Crystal  Space group  Method  Result
CaCuW2O8  P-1  r2SCAN  ΔEf -2.30 eV atom⁻¹
RhSbBr₆  C2  r2SCAN+rVV10 shifted to the HSE06 gap  computed absorption edge offset above Eg 0.25 eV; photon energy at which the direct absorption coefficient reaches 10 μm⁻¹ 3.06 eV; α_direct at λ = 589 nm 1.5 per μm; limiting efficiency of a 0.5-micrometre-thick solar cell based on the direct absorption spectrum 15.6 %